scheelite-type neodymium arsenate | DFT-r2SCAN (remark: 4f moments left out) | total spin moment: 0.00 μB/formula unit
In₃GaTe₄ [I4̄2m, #121] | r²SCAN+rVV10 | total spin moment: 0.00 μB per formula unit
M-type gadolinium tantalate | HLE17 (remark: other calculations of this phase find no net moment) | net moment per formula unit: 7.00 μB
VCoB₃ [Cmcm, #63] | DFT-r2SCAN | total magnetic moment per formula unit: 0.00 μB
Mn₂NiP₂ [P4̄m2, #115] | DFT-r2SCAN | total spin moment: 0.00 μB/formula unit
gamma′-TiCo₃ | SCAN (remark: doubtful) | total magnetic moment per formula unit: 2.88 μB
CaPaSb₂ [I4₁/amd, #141] | DFT-r2SCAN | total spin moment per formula unit: 1.0 μB
Cu₂BeS₂ [P4̄m2, #115] | DFT-HSE06 | net moment m per formula unit: 0.00 μ_B